With HSE06 hybrid DFT, we obtain for TaNb3Ru2 (Amm2) a volume of the conventional unit cell of 196.2 Å³ and a number of atoms in the cell of 12.
With SCAN, we obtain for hexagonal WSi₂ (P6₂22, no. 180) a unit cell volume (Z = 3) of 119.0 Å³.
Calculations on CsK₂OCl (P4/mbm, no. 127) with DFT-LDA yield a unit-cell volume of 264.2 Å³, a number of formula units Z of 2 and a volume per atom of 26.42 Å³.
With PET-OMat-S (machine-learned potential), we obtain for RuCo₄Ni₃ (Pmm2, no. 25) a cell volume of 89.42 Å³ and a number of atoms in the cell of 8.
Calculations on WIr₄ (I4/m, no. 87) with SevenNet-l3i5 (machine-learned potential) yield a volume of the unit cell of 147.9 Å³, a number of formula units Z of 2 and a volume per atom of 14.79 Å³.
With r²SCAN+rVV10, we obtain for ErYO₂(SeO₄) (P2₁/c, no. 14) a cell volume V of 475.6 Å³, a number of atoms in the cell of 36 and a volume per atom of 13.21 Å³.
Calculations on GaAsO₄ (C222₁, no. 20) with r2SCAN meta-GGA yield a unit cell volume (Z = 4) of 355.7 Å³.
With r2SCAN meta-GGA, we obtain for HfTi₂Al₂N₂ (P3̄m1, no. 164) a cell volume V (Z = 1) of 93.24 Å³.
Calculations on Al2SnSe (I-42d) with DFT (PBEsol) yield a unit cell volume (16 atoms) of 426.8 Å³.
With MACE-MPA-0 (machine-learned potential), we obtain for TiNi₃Si₂ (P6̄m2, no. 187) a unit cell volume of 72.30 Å³ and a number of formula units Z of 1.
With OFR2, we obtain for Zr₆Ge₂N (P3̄1m, no. 162) a unit cell volume (9 atoms) of 180.8 Å³.
With r²SCAN+rVV10, we obtain for HgSb₄Se₇ (P3̄m1, no. 164) a unit cell volume of 317.8 Å³, a number of formula units Z of 1 and a volume per atom of 26.48 Å³.
Calculations on Y₁₂Mn₅C₁₅ (P6̄2m, no. 189) with r2SCAN meta-GGA yield a unit cell volume of 483.5 Å³ and a number of formula units Z of 1.
Calculations on GaSe (C2/m, no. 12) with r²SCAN+rVV10 yield a unit-cell volume (Z = 12) of 592.1 Å³ and a volume per atom of 24.67 Å³.
With PBE+D3(BJ), we obtain for Janus SnSSe a cell volume V (3 atoms) of 72.10 Å³ and a volume per atom of 24.03 Å³.
With HSE06 hybrid DFT, we obtain for MgLi₈ (I4/mmm, no. 139) a unit cell volume of 369.9 Å³ and a number of atoms in the cell of 18.
Calculations on Ti₂CoNiSi₂ (P2₁/m, no. 11) with DFT (PBE) yield a cell volume of 157.6 Å³ and a number of formula units Z of 2.
Calculations on Si₃GeO₈ (P3, no. 143) with DFT (PBE) yield a volume of the conventional unit cell of 199.4 Å³ and a number of formula units Z of 1.
With DFT (PBEsol), we obtain for TiGeO₄ (P2₁/c, no. 14) a volume of the conventional unit cell (Z = 2) of 118.9 Å³ and a volume per atom of 9.909 Å³.
With RPBE, we obtain for C15 TaV₂ a conventional cell volume (Z = 8) of 370.2 Å³.
With optB86b-vdW, we obtain for La₄InI₅ (C2/m, no. 12) a conventional cell volume of 778.0 Å³ and a number of formula units Z of 2.
Calculations on CaPbScIn (F4̄3m, no. 216) with SOGGA yield a unit-cell volume (16 atoms) of 401.7 Å³.
With DFT (PBEsol), we obtain for Ga₂AlP₂Sb (P3m1, no. 156) a volume of the conventional unit cell (6 atoms) of 139.3 Å³.
Calculations on Ta₃W₂ (I4/mmm, no. 139) with DFT (PBEsol) yield a unit cell volume of 167.4 Å³ and a number of formula units Z of 2.